DFT results

formula & symmetry & method & total spin moment per formula unit [μB] \\
\hline
Ga$_2$BAs$_3$O$_{12}$ & P6$_3$/m, #176 & r²SCANh & 0.00 \\
lithium manganese vanadium oxide Li$_2$MnV$_2$O$_7$ & Cmcm, #63 & r2SCAN & 0.00 \\